Computed values

Within PBEsol+DMFT, a (11-20)-oriented slab of TiV₂C₂ (about 7 Å thick (on the ordered crystal's own axes)) is found to have an electronic heat capacity coefficient γ of 10.550 mJ/(mol K²).
Within PBEsol+DMFT, Ta3Ti3Ge2Si (P-62m) is found to have an electronic heat capacity coefficient γ of 12.996 mJ/(mol K²).
Within PBEsol+DMFT, Ti₃MoB₄ (R-3m, no. 166) (on the lattice of Ti3CrB4) is found to have an electronic heat capacity coefficient γ of 6.584 mJ/(mol K²).
MoGe2 (P6222) was studied in PBEsol+DMFT, where its electronic heat capacity coefficient γ equals 0.885 mJ/(mol K²).
Pt₂PdSn (P4/mmm, no. 123) was studied in PBEsol+DMFT, where its electronic heat capacity coefficient γ equals 1.608 mJ/(mol K²).
Within PBEsol+DMFT, Fe₅Ir₄ (I4/mmm, no. 139) (remark: not the ground state) is found to have an electronic heat capacity coefficient γ of 63.774 mJ/(mol K²).
Within PBEsol+DMFT, AuNi₅ (C2/m, no. 12) (at 16 GPa) is found to have an electronic heat capacity coefficient γ of 102.78 mJ/(mol K²).
the MgLaNi₂P₂(11-20) surface (P-3m1, no. 164) (5.9 Å film) was studied in PBEsol+DMFT, where its electronic heat capacity coefficient γ equals 8.886 mJ/(mol K²).
Within PBEsol+DMFT, Pb₂RuTaO₆ (P4/mmm, no. 123) (at 10 GPa) is found to have an electronic heat capacity coefficient γ of 21.80 mJ/(mol K²).
IrRh2Si2 (C2/m) was studied in PBEsol+DMFT, where its electronic heat capacity coefficient γ equals 2.940 mJ/(mol K²).
SrCaCoAl (Cm, no. 8) was studied in PBEsol+DMFT, where its electronic heat capacity coefficient γ equals 9.992 mJ/(mol K²).
Within PBEsol+DMFT, TiNi2Pt (P4/mmm) (+3% biaxial strain in the (001) plane) is found to have an electronic heat capacity coefficient γ of 4.176 mJ/(mol K²).
The (10-10) surface of Hf6VAs2 (P-62m) (6.4 Å film) was studied in PBEsol+DMFT, where its electronic heat capacity coefficient γ equals 50.697 mJ/(mol K²).
Within PBEsol+DMFT, HfTiCr₄ (F-43m, no. 216) (1 + 1 superlattice) is found to have an electronic heat capacity coefficient γ of 9.276 mJ/(mol K²).
Hf2Mn3Co (R-3m) was studied in PBEsol+DMFT, where its electronic heat capacity coefficient γ equals 41.478 mJ/(mol K²).
NiTe₅ (P2/m, no. 10) was studied in PBEsol+DMFT, where its electronic heat capacity coefficient γ equals 7.044 mJ/(mol K²).